Computed values

Task: estimate the ensemble Monte Carlo (on r²SCAN's valleys corrected by HSE06) result for cubic ordered Hg<sub>0.25</sub>Cd<sub>0.75</sub>S [No. 215].
Answer: mean velocity of electrons over their first 50 nm at 100 kV/cm 2.76 10⁷ cm/s and drift velocity of electrons at 100 kV/cm 1.43 10⁷ cm/s